When chalcopyrite copper indium ditelluride is calculated with SevenNet-l3i5 (machine-learned potential), the cell volume is 499.7 Å³ and the number of formula units Z is 4. We ran r2SCAN+U on Ti₆VTc₃O₂₀ (I4₁md) and found that its cell volume (Z = 4) is 1271 Å³. When Na₆Li₂Hg (I4/mmm) is calculated with DFT (r2SCAN), the cell volume (54 atoms) is 1640 Å³. We ran MEAM (force field) on Mn₅Fe (Cmmm) and found that its cell volume (12 atoms) is 148.4 Å³. We ran DFT (PBEsol) on PdCo₂PtIn₂ (P3m1) and found that its cell volume (Z = 1) is 89.82 Å³ and its volume per atom is 14.97 Å³. When PdSi₂ (I4/mcm) is calculated with DFT-LDA, the cell volume is 174.0 Å³ and the number of atoms in the cell is 12. When Ba4Pd8As4BiSb3 (Amm2) is calculated with DFT (PBEsol) (remark: doubtful: it relaxed to a cell whose proportions differ from the given one's by over 8%), the cell volume is 896.7 Å³ and the number of atoms in the cell is 40. When AlMo₅ (Cmmm) is calculated with PET-OMat-S (machine-learned potential), the cell volume is 187.3 Å³ and the number of formula units Z is 2. When Mo₃Si₄ (I4/mmm) is calculated with DFT (r2SCAN), the cell volume is 191.5 Å³, the number of atoms in the cell is 14 and the volume per atom is 13.68 Å³. When Ni2Se2BrCl (Pmm2) is calculated with r2SCAN+rVV10, the cell volume is 120.7 Å³ and the number of formula units Z is 1. We ran r2SCAN+D3(BJ)+SOC on RbScS₂ (P6₃/mmc) and found that its cell volume is 190.8 Å³, its number of atoms in the cell is 8 and its volume per atom is 23.85 Å³. When InSeF (C2/m) is calculated with r2SCAN+D3(BJ), the cell volume (12 atoms) is 255.8 Å³. We ran r2SCAN+rVV10 on PtZrSe₂S₂ (P-3m1) and found that its cell volume is 134.7 Å³ and its number of formula units Z is 1. We ran DFT (r2SCAN) on zinc-blende mercury(II) selenide and found that its cell volume (Z = 4) is 237.0 Å³. When ScNi₂Al (P6₃/mmc) is calculated with MS-B86bl, the cell volume is 116.5 Å³ and the number of formula units Z is 2. We ran DFT (PBEsol) on Sr₃HfTiO₇ (I4mm) and found that its cell volume is 328.1 Å³ and its number of formula units Z is 2.